First-principles data

TlPu2Br6 [P-31m]
functional: r2SCAN+U
depth of the opposite-spin VBM below the overall VBM: 2.84 eV
onset of opposite-spin states above the bottom of the conduction band: 1.57 eV

monoclinic Pr2CeK3Se6 [C2/m]
functional: r2SCAN+rVV10
depth of the opposite-spin VBM below the overall VBM: 1.43 eV
onset of opposite-spin states above the bottom of the conduction band: 0.05 eV

trigonal RhNiCdF6 [P-31c]
functional: r2SCAN+U
depth of the opposite-spin VBM below the overall VBM: 0.56 eV
onset of opposite-spin states above the bottom of the conduction band: 0.60 eV

monoclinic NpLiNa2Cl8 [P2/m]
functional: r2SCAN+U
depth of the opposite-spin VBM below the overall VBM: 0.04 eV
onset of opposite-spin states above the bottom of the conduction band: 1.09 eV

monoclinic PuLa2Cs3Te6 [C2/m]
functional: r2SCAN+rVV10
depth of the opposite-spin VBM below the overall VBM: 0.44 eV
onset of opposite-spin states above the bottom of the conduction band: 0.67 eV

rhombohedral RhCdF6 [R-3]
functional: r2SCAN meta-GGA
depth of the opposite-spin VBM below the overall VBM: 0.33 eV
onset of opposite-spin states above the bottom of the conduction band: 2.00 eV

Na5CeS4 [Immm]
functional: r2SCAN+rVV10
depth of the opposite-spin VBM below the overall VBM: 1.74 eV
onset of opposite-spin states above the bottom of the conduction band: 0.18 eV

monoclinic PuGdBr6 [C2]
functional: r2SCAN+rVV10
depth of the opposite-spin VBM below the overall VBM: 1.58 eV
onset of opposite-spin states above the bottom of the conduction band: 1.44 eV